Calculated properties

| crystal | symmetry | theory | hyperbolic window width [eV] | interband ε_2 averaged over 800–2500 nm |
|---|---|---|---|---|
| tetragonal Ag4Zn4Al | I4/mmm, #139 | DFT-r2SCAN | 0.00 | 42 |
| rhombohedral Sc8Si3AsTe4 | R-3m, #166 | DFT-r2SCAN | 0.00 | 9.4 |
| tetragonal Ba2Ag4SnGe3 | P-4m2, #115 | DFT-r2SCAN | 0.00 | 26 |
| rhombohedral Ti4C2ON | R-3m, #166 | DFT-r2SCAN | 0.00 | 13 |
| tetragonal La3Ni2B2N3 | I4/mmm, #139 | DFT-r2SCAN | 0.25 | 5.2 |
| BaLa2Ni4Ga2 | C2/m | DFT-r2SCAN | 0.00 | 36 |
| La2IrCuGe4 | Amm2 | DFT-r2SCAN | 0.00 | 38 |
| orthorhombic SrMg2 | Imma, #74 | DFT-r2SCAN | 0.00 | 39 |
| La2NiCu | Amm2 | DFT-r2SCAN | 0.00 | 39 |
| tetragonal Sc5Ag | P4/mmm, #123 | DFT-r2SCAN | 0.00 | 27 |
| orthorhombic SrAuIn2 | Cmcm, #63 | DFT-r2SCAN | 0.00 | 34 |
| tetragonal Ag2CuGeS4 | I-4, #82 | DFT-r2SCAN | 0.00 | 5.4 |
| orthorhombic Ca2Mg3Ga4 | Cmce, #64 | DFT-r2SCAN | 0.00 | 52 |
| orthorhombic Ti3CuC | Cmcm, #63 | DFT-r2SCAN | 0.00 | 39 |
| tetragonal CaAg2Zn4 | I4/mmm, #139 | DFT-r2SCAN | 0.00 | 44 |
| HfNbSi2 | Pmc21 | DFT-r2SCAN | 0.00 | 35 |
| monoclinic Ba3Ag4In4 | C2/m, #12 | DFT-r2SCAN | 0.00 | 34 |
| YHfAu6 | Pmm2 | DFT-r2SCAN | 0.00 | 39 |
| Rh3Be5 | Cmmm | DFT-r2SCAN | 0.00 | 28 |
| La2Pt4In3Ge | P-4m2 | DFT-r2SCAN | 0.00 | 39 |
| ScMg4 | I4/mmm | DFT-r2SCAN | 0.00 | 45 |
| hexagonal Sc3PdCu2In3 | P-62m, #189 | DFT-r2SCAN | 0.00 | 31 |
| tetragonal SrCaBi2 | P4/mmm, #123 | r2SCAN+rVV10 | 1.77 | 1.8 |
| FeNi5Zn4 | P4/mmm | DFT-r2SCAN | 0.00 | 35 |
| orthorhombic ScGeSi | Cmcm, #63 | DFT-r2SCAN | 0.00 | 36 |
| orthorhombic Ba3MgIn | Cmcm, #63 | DFT-r2SCAN | 0.00 | 30 |
| monoclinic CaAu2Ga3 | C2/m, #12 | DFT-r2SCAN | 0.00 | 53 |
| trigonal SrMgPd2Si2 | P-3m1, #164 | DFT-r2SCAN | 0.73 | 20 |
| monoclinic Ta5Mo3 | P2/m, #10 | DFT-r2SCAN | 0.00 | 40 |
| SrMg8Ga4 | I4/mmm | DFT-r2SCAN | 0.00 | 52 |
| tetragonal K8PbTe6 | I-42m, #121 | r2SCAN+rVV10 | 1.34 | 0.49 |
| BaSrLa2Se4 | P2/m | r2SCAN+rVV10 | 0.00 | 2.6 |